Computed values

r2SCAN+U predicts that Mg<sub>32</sub>V<sub>7</sub>MoO<sub>40</sub> (P2/m) has a unit cell volume (Z = 1) of 768.8 Å³ and a volume per atom of 9.610 Å³.

OFR2 gives Hg<sub>4</sub>S<sub>3</sub>Te (Amm2) a unit cell volume of 447.0 Å³, a number of formula units Z of 2 and a volume per atom of 27.94 Å³.

GAM gives YScV<sub>2</sub>O<sub>8</sub> (I-4m2) a cell volume of 310.8 Å³ and a number of formula units Z of 2.

DFT-r2SCAN predicts that Bi<sub>7</sub>Ta<sub>3</sub>O<sub>18</sub> (C2/m) has a volume of the unit cell of 1634 Å³, a number of atoms in the cell of 112 and a volume per atom of 14.59 Å³.

DFT-PBE predicts that fcc Au has a cell volume (4 atoms) of 71.67 Å³.

DFT-r2SCAN gives Sc<sub>5</sub>As<sub>4</sub>Se (Immm) a cell volume V of 409.4 Å³, a number of formula units Z of 2 and a volume per atom of 20.47 Å³.

DFT-r2SCAN predicts that ordered BaSrTiSe<sub>3.5</sub>S<sub>0.5</sub> (P1) has a unit cell volume of 423.5 Å³ and a number of atoms in the cell of 14.

r2SCAN+U+rVV10 gives Co(H3PO4)2(H2PO4)2 (P-1) a conventional cell volume (Z = 1) of 289.8 Å³.

DFT-PBE gives chalcopyrite MgSiP<sub>2</sub> a unit cell volume of 339.2 Å³, a number of formula units Z of 4 and a volume per atom of 21.20 Å³.

DFT-r2SCAN gives ZrW<sub>2</sub>CrN<sub>2</sub> (P4mm) a conventional cell volume (6 atoms) of 72.02 Å³.

DFT-r2SCAN gives La<sub>2</sub>ScSnN (P4/mmm) a unit-cell volume of 120.4 Å³ and a number of formula units Z of 1.

DFT-r2SCAN gives V<sub>2</sub>CN (P3m1) a cell volume V of 105.2 Å³ and a number of formula units Z of 3.

DFT-r2SCAN gives YScC<sub>3</sub>N<sub>6</sub> (Cm) a cell volume (Z = 2) of 261.2 Å³ and a volume per atom of 11.87 Å³.

DFT-PBEsol gives Mn<sub>2</sub>FeNi (P4mm) (remark: doubtful) a volume of the unit cell of 42.01 Å³ and a number of formula units Z of 1.

AM05 gives Tl<sub>3</sub>TaS<sub>4</sub> (I-43m) a unit cell volume of 455.7 Å³ and a number of formula units Z of 2.

DFT-PBEsol gives tetragonal CrB a cell volume V of 130.0 Å³, a number of atoms in the cell of 16 and a volume per atom of 8.128 Å³.

PET-OMAD-S (machine-learned potential) predicts that ordered SnS<sub>0.5</sub>Se<sub>0.5</sub> (P4/mmm) has a volume of the unit cell (4 atoms) of 100.0 Å³.

DFT-r2SCAN gives Y2Fe2Co9Ni6 (R-3m) a unit cell volume (hexagonal axes) of 716.5 Å³ and a number of atoms in the cell of 57.

DFT-HSE06 predicts that SrPt<sub>2</sub>P<sub>2</sub> (I4/mmm) has a conventional cell volume (10 atoms) of 176.4 Å³.

DFT-PBEsol gives Ta<sub>2</sub>NbCr<sub>3</sub>N<sub>6</sub> (P31m) a conventional cell volume (12 atoms) of 136.6 Å³.

DFT-PBEsol predicts that HfZr<sub>2</sub>Ru<sub>9</sub>C<sub>3</sub> (P-3m1) has a cell volume V (15 atoms) of 198.4 Å³ and a volume per atom of 13.23 Å³.

DFT-PBEsol gives TaMnPb2Si2 (C2/m) a unit cell volume of 230.6 Å³ and a number of atoms in the cell of 12.

DFT-r2SCAN gives defect chalcopyrite HgGa2Te4 (I-4) a unit-cell volume of 457.8 Å³ and a number of atoms in the cell of 14.

GFN1-xTB (tight binding) predicts that In2GaAlAs4 (P3m1) has a volume of the conventional unit cell (8 atoms) of 197.6 Å³ and a volume per atom of 24.71 Å³.